Simulation summary

RbEuCl3 (space group Pnma) by r2SCAN+rVV10 -> NN Eu–Cl separation 2.83 Å, NN Rb–Cl separation 3.24 Å
CoRuTa (space group P63/mmc), -3% [0001] uniaxial strain by DFT-HSE06 -> lowest q = 0 optical phonon frequency ν_opt (minus sign if imaginary) 90.02 cm-1
Ti6Ir7Ga16 (space group Fm-3m) by DFT-r2SCAN -> lightness in the CIE L*a*b* color space 81, color coordinate a* -2, yellowness (b*) 10, CIE 1976 a,b chroma 10
CrAg3O6 (space group Cmc21) by DFT-r2SCAN -> G 18.5 GPa, modulus of elasticity in tension 49.5 GPa, Poisson ratio 0.34, volumetric mass density 5.69 g/cm3, hydrostatic bulk modulus 49.2 GPa, Ranganathan–Ostoja-Starzewski anisotropy index 0.67
ZnCuBi2Ba2F14 (space group C2/c) by DFT-HSE06 -> calculated band-gap energy 4.82 eV
In3MgO (space group Pm-3m) by DFT-HSE06 -> calculated band-gap energy 0.00 eV
Cu3GeSe2S2 (space group C2) by DFT-r2SCAN -> stiffness coefficient c11 120 GPa, stiffness coefficient c12 67.2 GPa, stiffness coefficient c13 52.1 GPa, stiffness coefficient c22 101 GPa, stiffness coefficient c23 66.6 GPa, stiffness coefficient c33 117 GPa
Au5Mg4Sb (space group P4/mmm) by DFT-HSE06 -> calculated E_g^SOC 0.00 eV
CrGa2SbO8 (space group Cmmm), temperature: 300 K by r2SCAN+U -> third-order force as a percentage of the second-order force for classical thermal displacements 14, percentage contribution of four-phonon processes to the scattering of heat-carrying phonons 6, coherence contribution to lattice thermal conductivity in percent 4
CaZnOS (space group P63mc), V on Zn's site by DFT-HSE06 -> (+/2+) thermodynamic transition level above the valence band edge 0.48 eV, (+/2+) thermodynamic transition level below the conduction band edge 3.56 eV, (0/+) thermodynamic transition level above the valence band edge 2.58 eV, (0/+) thermodynamic transition level below the conduction band edge 1.46 eV
ZnCaSrAs2 (space group Cmc21) by r2SCAN+rVV10 -> calculated direct band gap 1.16 eV
clinosafflorite (cobalt diarsenide), temperature: 600 K by DFT-r2SCAN -> phonon frequency below which 50% of the heat is carried for a grain size of 100 nm 112 cm-1, phonon frequency below which 90% of the heat is carried for a grain size of 100 nm 213 cm-1
Ni8Co4Mn (space group C2/m) by r2SCAN + SOC -> MAE density 0.33 MJ/m³, magneto-crystalline anisotropy energy E_MCA 0.022 meV per magnetic atom, μ₀H_K 0.60 T, magnetic hardness parameter κ 0.47, theoretical maximum energy product 365 kJ/m³, spin-only magnetisation 1.36 T
CaMg2Sb2(0001) on SrH2(100) by r2SCAN+rVV10 with HSE06 band edges -> VBO (CaMg2Sb2 − SrH2) 1.98 eV, CBO (CaMg2Sb2 − SrH2) -1.06 eV
åkermanite (dicalcium magnesium disilicate) by DFT-r2SCAN -> largest component of the Pockels tensor 0.06 pm/V, maximum electro-optic figure of merit n³r 0.27 pm/V, maximum n³r/ε with ε along the applied field 0.02 pm/V
CsLiF2 (space group C2/c), holes by r2SCAN + SOC (remark: The holes are so heavy that they may hop rather than move in bands, which the calculation assumes) -> (PF/τ)_max (300 K) 12 ×10¹⁰ W/(m K² s), (PF/τ)_max (600 K) 13 ×10¹⁰ W/(m K² s), (PF/τ)_max (900 K) 12 ×10¹⁰ W/(m K² s)